* Rb3CoH6 (space group Fm-3m, #225), (111) in-plane biaxial strain of +2.4%, no out-of-plane cell relaxation: MS2 energy relative to the unstrained cell 2.718 meV/atom, mean in-plane stress, positive in tension 1.217 GPa
* HgPb3Se2Te2 (space group Cmmm, #65), (010) in-plane biaxial strain of +2.4%, no out-of-plane cell relaxation: GFN1-xTB (tight binding) energy relative to the unstrained cell 22.98 meV/atom, mean in-plane stress, positive in tension 5.245 GPa
* MgCd2HgSe4 (space group I-42m, #121), (001) in-plane biaxial strain of +2.4%: r²SCAN energy relative to the unstrained cell 4.049 meV/atom, mean in-plane stress, positive in tension 0.936 GPa
* chromium metal (space group Im-3m, #229), shear strain of +2.25% between the [001] and [110] directions: ADP (force field) energy relative to the unstrained cell 2.030 meV/atom, shear stress 2.474 GPa
* Mg2AgGaTe4 (space group I-42m, #121), +4.5% [001] uniaxial strain, lateral dimensions fixed: TM energy relative to the unstrained cell 10.76 meV/atom, uniaxial stress, positive in tension 2.139 GPa
* Pt2Mo-type VNi2 (space group Immm, #71), (001) in-plane biaxial strain of +3.6%, no out-of-plane cell relaxation: PET-OMAD-S (machine-learned potential) energy relative to the unstrained cell 41.07 meV/atom, mean in-plane stress, positive in tension 15.24 GPa
* SnGeSe4 (space group C2/m, #12), (100) in-plane biaxial strain of +1.5%, no out-of-plane cell relaxation: rVV10 energy relative to the unstrained cell 4.343 meV/atom, mean in-plane stress, positive in tension 1.778 GPa
* TeSe3O8 (space group Ama2, #40), -3% [010] uniaxial strain, lateral dimensions fixed: r²SCAN+rVV10+SOC energy relative to the unstrained cell 1.828 meV/atom, uniaxial stress, positive in tension -1.395 GPa
* monoclinic zirconium oxide (space group P21/c, #14), shear strain of +4.5% between the [010] and [100] directions: rigid-ion Morse (force field) energy relative to the unstrained cell 12.78 meV/atom, shear stress 7.683 GPa
* PdAuIn2 (space group P-3m1), -1.5% biaxial strain in the (0001) plane: PET-OMat-S (machine-learned potential) energy relative to the unstrained cell 3.237 meV/atom, mean in-plane stress, positive in tension -1.554 GPa
* tetragonal scheelite bismuth orthovanadate, (001) in-plane biaxial strain of +2%, no out-of-plane cell relaxation: r²SCAN energy relative to the unstrained cell 10.21 meV/atom, mean in-plane stress, positive in tension 6.122 GPa
* Bi2Se (space group P-3m1, #164), shear strain of +1.5% between the [11-20] and [1-100] directions: vdW-DF3-opt1 (remark: doubtful: the k-mesh, or the interpolation on it, may be too coarse) energy relative to the unstrained cell 0.618 meV/atom, shear stress 0.388 GPa
* Pb2Sn2HgS5 (space group Cm, #8), (010) in-plane biaxial strain of +1.5%: r²SCAN energy relative to the unstrained cell 3.127 meV/atom, mean in-plane stress, positive in tension 1.244 GPa
* Pb2MgSnTe4 (space group R3m, #160), (11-20) in-plane biaxial strain of -2%: GGA-PBEsol energy relative to the unstrained cell 6.741 meV/atom, mean in-plane stress, positive in tension -1.797 GPa
* Mg3ZnO4 (space group R-3m), +0.8% uniaxial strain along [1-100]: PET-MAD-S 1.6+D3(BJ) (machine-learned potential) energy relative to the unstrained cell 0.614 meV/atom, uniaxial stress, positive in tension 2.497 GPa
* Sc2Pd2Pb (space group P4/mbm, #127), (110) in-plane biaxial strain of -3%: PET-OMAD-S (machine-learned potential) energy relative to the unstrained cell 15.53 meV/atom, mean in-plane stress, positive in tension -4.567 GPa
* MgY2F8 (space group C2/m, #12), ε_[010] = +1.5%, uniaxial: LDA energy relative to the unstrained cell 1.662 meV/atom, uniaxial stress, positive in tension 2.876 GPa
* Sc2S2Se (space group Immm, #71), shear strain of +3% between the [001] and [100] directions: SCAN+rVV10 energy relative to the unstrained cell 2.719 meV/atom, shear stress 1.316 GPa
* KHI2 (space group I4/mcm, #140), (001) in-plane biaxial strain of +1.5%: GGA-PBEsol energy relative to the unstrained cell 1.306 meV/atom, mean in-plane stress, positive in tension 0.406 GPa
* stannic oxide (space group I4/m, #87), shear strain of +1.12% between the [100] and [001] directions: GGA-PBEsol energy relative to the unstrained cell 0.343 meV/atom, shear stress 0.641 GPa
* Ba2Cu2STeSe (space group Cm), -1% biaxial strain in the (001) plane: GGA-PBEsol energy relative to the unstrained cell 1.220 meV/atom, mean in-plane stress, positive in tension -0.804 GPa
* GaAl3AsSb3 (space group P3m1, #156), (10-10) in-plane biaxial strain of +2%: GGA-PBEsol energy relative to the unstrained cell 7.438 meV/atom, mean in-plane stress, positive in tension 2.151 GPa
* GaAl3P3Sb (space group Cm, #8), ε_[010] = -3%, uniaxial: r²SCAN energy relative to the unstrained cell 8.192 meV/atom, uniaxial stress, positive in tension -3.942 GPa
* molybdenum dinitride (space group P-6m2, #187), (0001) in-plane biaxial strain of +2.25%, no out-of-plane cell relaxation: MACE-MPA-0+D3(BJ) (machine-learned potential) energy relative to the unstrained cell 12.41 meV/atom, mean in-plane stress, positive in tension 8.228 GPa
* PtCu5Al4 (space group P3m1, #156), (0001) in-plane biaxial strain of -3.6%: HSE energy relative to the unstrained cell 30.49 meV/atom, mean in-plane stress, positive in tension -10.56 GPa
* Gd3RuO7 (space group Cmcm, #63), (010) in-plane biaxial strain of -0.75%: PET-OMat-S (machine-learned potential) energy relative to the unstrained cell 1.495 meV/atom, mean in-plane stress, positive in tension -2.410 GPa
* zinc(II) oxide (space group P63mc, #186), (11-20) in-plane biaxial strain of -0.5%: GGA-PBEsol energy relative to the unstrained cell 0.337 meV/atom, mean in-plane stress, positive in tension -0.909 GPa
* platinum dinitride (space group Pa-3, #205), ε_[001] = +1%, uniaxial: r²SCAN energy relative to the unstrained cell 2.096 meV/atom, uniaxial stress, positive in tension 7.097 GPa
* Rb2I2BrCl (space group Cm, #8), shear strain of +2.25% between the [001] and [010] directions: GGA-PBEsol energy relative to the unstrained cell 0.563 meV/atom, shear stress 0.192 GPa
* 2H-carborundum, -4.5% [0001] uniaxial strain, lateral dimensions fixed: SevenNet-0 (machine-learned potential) energy relative to the unstrained cell 28.25 meV/atom, uniaxial stress, positive in tension -19.56 GPa
* zinc tin diphosphide (space group P-4m2, #115), (001) in-plane biaxial strain of +1%: GGA-PBEsol energy relative to the unstrained cell 1.408 meV/atom, mean in-plane stress, positive in tension 1.065 GPa
* WSe2 (space group P-6m2), -1.5% biaxial strain in the (0001) plane: r²SCAN+rVV10 energy relative to the unstrained cell 7.325 meV/atom, mean in-plane stress, positive in tension -3.719 GPa